First-principles data

Within HSE, Na9FeMo6O24 in R-3, No. 148 is found to have a theoretical VBM–CBM gap of 4.05 eV. Within r²SCAN, SrRu2SiBi2 in R-3m is found to have a theoretical VBM–CBM gap of 0.00 eV. Within HSE, BaAg2O4 in I41/a is found to have an optical dielectric constant of 6.28, a refr. index of 2.51, an optical birefringence of 0.525, a reflectivity below the band gap of 0.184 and an optical polarizability of 16.1 Å³ per formula unit. The O 1s core level of Mg2TiO4 in P4122 was studied in HSE, where its electron binding energy with the valence band edge Ev taken as zero equals 526.21 eV. Within HSE, ordered Si0.5Ge0.1Sn0.4 in I-4m2, No. 119 is found to have a theoretical VBM–CBM gap of 0.79 eV. Cl substituting for S (site 1 of 3) in PdNb2S6 in C2/m (8.33% Cl) was studied in HSE06+D3(BJ), where its density of states within about 0.4 eV of the Fermi energy equals 0.146 states/eV per atom. Within HSE, Rb4LuSbCl12 in P4/mmm, No. 123 is found to have a theoretical VBM–CBM gap of 2.30 eV. Within HSE, V4Co5Sb5 in I-4 (-1% biaxial strain in the (100) plane) is found to have a theoretical VBM–CBM gap of 1.32 eV. Sr3LaBi3 in P2_13, No. 198 was studied in r2SCAN+rVV10, where its B0 equals 38 GPa. Within HSE, C5H9LiO2 in P2_1/c, No. 14 is found to have a theoretical VBM–CBM gap of 7.08 eV. Within r2SCAN+rVV10 shifted to the HSE06 gap, Ba8P5At in I-4, No. 82 is found to have a theoretical excess of the optical onset over the energy gap of 0.07 eV, a direct absorption edge (α = 10 μm⁻¹) of 2.28 eV, an absorption coefficient at 589 nm from direct transitions of 4.9 per μm and an ideal solar cell efficiency for a 0.5 μm thick absorber with direct absorption only of 25.4 %. Within GGA-PBEsol, Al3As2Sb in Imm2 is found to have a theoretical VBM–CBM gap of 0.96 eV. niobium disulfide in Cmcm, No. 63 was studied in r2SCAN+rVV10, where its electron occupation of the 4d subshell per niobium atom equals 4.0, its electron occupation of the 3p subshell per sulfur atom equals 4.4 and its centre of gravity of the occupied S 3p states with respect to the top of the valence band equals -3.03 eV. Within r²SCAN, Li2RuO3 in C2/m is found to have an average Bader charge of Li of 0.90 e, an average Bader charge of Ru of 1.70 e and an average Bader charge of O of -1.17 e. Within r2SCAN0, rock-salt holmium nitride is found to have a formation enthalpy of -2.05 eV per atom. Experiment gives HoN (Fm-3m) a formation enthalpy of -356 kJ/mol, or -1.84 eV/atom (rock salt). Within r²SCAN, CuAlHfS4 in Imma, No. 74 is found to have a theoretical VBM–CBM gap of 0.37 eV. ordered CdSnAs0.5Sb1.5 in C2, No. 5 (-2.25% (100) biaxial strain, out-of-plane dimension fixed) was studied in HSE, where its theoretical VBM–CBM gap equals 0.37 eV. AgBrCl2 in R-3m, No. 166 was studied in r2SCAN with spin–orbit coupling, where its spin-orbit-induced spin splitting in the valence band equals 0.00 meV, its coefficient α of the SOC-induced valence-band spin splitting equals 0.00 eV Å, its conduction-band spin splitting equals 0.00 meV and its k-linear conduction-band spin-splitting coefficient equals 0.00 eV Å. BeB2CN4 in I-42m, No. 121 was studied in HSE, where its V/N equals 5.9 Å³/atom. Electrons in SnN2S2 in C2/m, No. 12 was studied in r2SCAN with spin–orbit coupling, where its maximum PF/τ at 300 K equals 21 ×10¹⁰ W/(m K² s), its maximum PF/τ at 600 K equals 40 ×10¹⁰ W/(m K² s) and its maximum PF/τ at 900 K equals 58 ×10¹⁰ W/(m K² s). Within a dielectric-dependent hybrid with spin–orbit coupling, β-AlGaO3/β-Ga1.5Al0.5O3, strained to β-Ga1.5Al0.5O3 (001) (remark: this method failed a lab check: barrier for holes) is found to have a valence band offset Ev(β-AlGaO3) − Ev(β-Ga1.5Al0.5O3) of -0.131 eV. Within r²SCAN, ordered Mg0.6Hg0.4O in I4/mmm, No. 139 is found to have a V/N of 11.9 Å³/atom. Within GGA-PBEsol, SiSO in I212121 is found to have a V/N of 18.3 Å³/atom. Within r²SCAN, Cr3GeC2 in P6_3/mmc, No. 194 is found to have an ωp of 3.53 eV, a vF,rms of 2.88 ×10⁵ m/s, a bulk resistivity × electron mean free path of 13.2 ×10⁻¹⁶ Ω m², a smallest principal plasma frequency of 2.87 eV, a max. plasma freq. of 3.81 eV and a resistivity–mean free path product along the best axis of 11.2 ×10⁻¹⁶ Ω m². Cu4FeGe2S7 in C2, No. 5 was studied in r²SCAN, where its Cu a-axis RMS displacement at 298 K equals 0.120 Å, its rms displacement of Cu along the b axis at 298 K equals 0.119 Å, its u_rms of Cu along c at 298 K equals 0.118 Å, its Fe a-axis RMS displacement at 298 K equals 0.103 Å, its rms displacement of Fe along the b axis at 298 K equals 0.095 Å and its u_rms of Fe along c at 298 K equals 0.096 Å. Within HSE06 with spin–orbit coupling, SrAg2GeSe4 in I222, No. 23 is found to have an undoped conductivity σ divided by scattering time τ at 600 K of 0.0024 ×10¹⁸ per Ω m s and an undoped conductivity σ divided by scattering time τ at 900 K of 0.048 ×10¹⁸ per Ω m s. RbAu4TlP2 in I-4, No. 82 was studied in r2SCAN+rVV10, where its V/N equals 28.5 Å³/atom. ScSb3S6 in P21/m was studied in r2SCAN+rVV10, where its V/N equals 24.4 Å³/atom. Within r²SCAN, ordered Ge0.125Si0.875O2 in P3_121, No. 152 (remark: signs depend on the cell's orientation) is found to have an e11 component of the piezoelectric stress tensor of 0.18 C/m2 and an e14 component of the piezoelectric stress tensor of 0.07 C/m2. Within r2SCAN+rVV10, metatelluric acid in P2_1/c, No. 14 is found to have an average atomic basin volume of hydrogen from Bader analysis of 1.7 Å³, an average atomic basin volume of tellurium from Bader analysis of 8.3 Å³ and an average atomic basin volume of oxygen from Bader analysis of 13.6 Å³. Within r2SCAN+rVV10, Cr2SiO8 in P-3 is found to have an interlayer sliding barrier of 9.26 meV Å⁻². Within Eliashberg theory (on r2SCAN's linear response, with PBEsol's spin-orbit correction), YThN2 in P4/mmm is found to have a λ × mean-squared phonon energy from r2SCAN (SOC correction included, if any) of 476 meV² and a r2SCAN logarithmically averaged phonon energy ħω_log, with the spin-orbit coupling correction if any of 30.6 meV.